Computed values

DFT (PBEsol) run on Sr6Si2N (space group Fm-3m, No. 225) finished: unit-cell volume = 1059 Å³, number of atoms in the cell = 36
PET-OMat-S (machine-learned potential) run on La3YSb4 (space group Cmmm, No. 65) finished: volume of the unit cell (16 atoms) = 540.8 Å³, volume per atom = 33.80 Å³
DFT (r2SCAN) run on SrCa2MgRh (space group P4/mmm, No. 123) finished: volume of the unit cell (5 atoms) = 160.6 Å³
DFT (r2SCAN) run on LaAgPdAu (space group Pmmm, No. 47) finished: unit cell volume (Z = 1) = 84.85 Å³
GFN1-xTB (tight binding) run on SnGe (space group P6_3mc, No. 186) finished: cell volume (4 atoms) = 113.1 Å³
BEEF-vdW run on ScTaAu8 (space group P4/m, No. 83) finished: unit cell volume (10 atoms) = 183.3 Å³, volume per atom = 18.33 Å³
DFT (PBEsol) run on KIrB (space group P4/nmm) finished: conventional cell volume = 154.0 Å³, number of formula units Z = 2
DFT (PBEsol) run on InAl5N6 (space group P31m, No. 157) finished: volume of the conventional unit cell = 134.1 Å³, number of formula units Z = 1
PET-OMat-S (machine-learned potential) run on MgO (space group R3m, No. 160) finished: volume of the unit cell (hexagonal axes, Z = 9) = 220.5 Å³
DFT (r2SCAN) run on BaPt5Ge2 (space group Immm, No. 71) finished: conventional cell volume = 294.1 Å³, number of atoms in the cell = 16
DFT (r2SCAN) run on Li6TaNbO8 (space group Pm) finished: conventional cell volume (16 atoms) = 177.8 Å³
r2SCAN+rVV10 run on La2Ni2Te5 (space group C2, No. 5) finished: unit-cell volume = 3819 Å³, number of atoms in the cell = 144, volume per atom = 26.52 Å³
DFT (PBEsol) run on WRu (space group P-1) (remark: doubtful: it relaxed to a cell whose proportions differ from the given one's by over 8%) finished: unit-cell volume = 58.11 Å³, number of formula units Z = 2
DFT (r2SCAN) run on Hf2(CN2)N2 (space group P-3m1, No. 164) finished: unit-cell volume = 85.82 Å³, number of atoms in the cell = 7
DFT (PBEsol) run on Pd (space group Fm-3m, No. 225) finished: volume of the conventional unit cell = 58.09 Å³, number of atoms in the cell = 4
rVV10 run on PtO2 (space group R-3m) finished: volume of the unit cell (hexagonal axes, 9 atoms) = 111.7 Å³